Calculated properties

compound	symmetry	theory	result
Al8 As5 P1 Sb2	R3m, rhombohedral	PET-OMAD-S+D3(BJ) (machine-learned potential)	cell volume V (hexagonal axes, 48 atoms) 1119 Å³; volume per atom 23.30 Å³
Cu1 Mg1 Ni1 O4	P-1, triclinic	r2SCAN+U	unit-cell volume (14 atoms) 139.7 Å³; volume per atom 9.980 Å³
Al3 Ir2 Ni1 Zr3	P-62m, hexagonal	r2SCAN	unit cell volume 151.4 Å³; number of atoms in the cell 9; volume per atom 16.82 Å³
C1 Nd2 Os2 Sn1	Immm, orthorhombic	r2SCAN	volume of the unit cell (Z = 2) 259.7 Å³; volume per atom 21.64 Å³
Re3MoSb2S4	Pm	PBE	unit cell volume 187.9 Å³; number of atoms in the cell 10; volume per atom 18.79 Å³
Ru2 Ta1 Zr1	P4/mmm, tetragonal	PBEsol	unit-cell volume (Z = 1) 64.72 Å³
Lu4Ta12O35S	Cm	r2SCANh	unit cell volume (104 atoms) 1278 Å³
Mo4 Nb3 Ti2	P-3m1, trigonal	MACE-MPA-0 (machine-learned potential)	unit cell volume (Z = 1) 150.5 Å³